Computed values

compound, symmetry, system, theory, remark, result
Ba2 Ca1 O6 W1, #12, CB electrons, HSE06+SOC, -, "Seebeck coefficient (1e+18 cm⁻³ doping, 600 K) -689 uV/K; Seebeck coefficient (1e+19 cm⁻³ doping, 600 K) -491 uV/K; Seebeck coefficient (1e+20 cm⁻³ doping, 600 K) -296 uV/K; Seebeck coefficient (1e+21 cm⁻³ doping, 600 K) -126 uV/K"
C1 Cs1 Li1 N2, #13, vacant Li site, r2SCAN with HSE06 band edges, further charges may be stable, no-phonon line energy for electron trapping by the defect in charge state 0 3.14 eV; Franck–Condon shift for electron capture at charge 0 0.80 eV; average phonon energy for electron capture in charge state 0 59 meV; classical electron capture barrier ΔEb (initial charge 0) 1.71 eV; emission peak energy for radiative electron capture in charge state 0 2.34 eV; FWHM at 300 K of the luminescence from electron capture by a centre of charge 0 0.57 eV